Ca2MgWO6 (space group I4/m) | DFT-HSE06 | calculated lowest direct bandgap 4.71 eV | calculated electronic band gap Eg with SOC included 4.68 eV | calculated direct band gap with SOC 4.69 eV
Cu2Al2Te3Se (space group C2) | DFT-HSE06 | calculated lowest direct bandgap 2.05 eV | calculated electronic band gap Eg with SOC included 1.89 eV | calculated direct band gap with SOC 1.89 eV
CuO (space group P42/mmc) | DFT-HSE06 | calculated lowest direct bandgap 3.09 eV
Rb2ScPuO6 (space group Fm-3m) | DFT-r2SCAN | calculated lowest direct bandgap 1.86 eV | calculated electronic band gap Eg with SOC included 1.43 eV
Mg3Sc6Zr2Te14Se2 (space group R3m) | DFT-HSE06 | calculated lowest direct bandgap 0.80 eV
Nb3SeICl6 (space group P3m1) | DFT-HSE06 | calculated lowest direct bandgap 1.63 eV | calculated electronic band gap Eg with SOC included 1.63 eV | calculated direct band gap with SOC 1.63 eV
Sr2HgOsO6 (space group R3) | DFT-r2SCAN | calculated lowest direct bandgap 0.35 eV | calculated electronic band gap Eg with SOC included 0.27 eV
Cs2K4Fe2O5 (space group C2/m) | DFT-HSE06 | calculated lowest direct bandgap 3.18 eV
C9H12ClCuN5O6 (space group P-1) | DFT-HSE06 | calculated lowest direct bandgap 3.69 eV
KAc(CN2)2 (space group I422) | DFT-HSE06 | calculated lowest direct bandgap 4.57 eV | calculated electronic band gap Eg with SOC included 4.49 eV | calculated direct band gap with SOC 4.57 eV
double antiperovskite Na6OSI2 | DFT-r2SCAN | calculated lowest direct bandgap 2.95 eV | calculated electronic band gap Eg with SOC included 2.90 eV
C14H14Mn2N2O16P2 (space group P-1) | DFT-HSE06 | calculated lowest direct bandgap 2.01 eV
CdAlCl4 (space group P-1) | DFT-HSE06 | calculated lowest direct bandgap 4.14 eV | calculated electronic band gap Eg with SOC included 3.85 eV
C12H9Cl3N2Sn (space group P-1) | DFT-HSE06 | calculated lowest direct bandgap 2.54 eV | calculated electronic band gap Eg with SOC included 2.48 eV | calculated direct band gap with SOC 2.54 eV
Be3Ga2Si6O18 (space group C222) | DFT-HSE06 | calculated lowest direct bandgap 6.31 eV
Ag2ZnSiO4 (space group I-4) | DFT-HSE06 | calculated lowest direct bandgap 2.53 eV | calculated electronic band gap Eg with SOC included 2.06 eV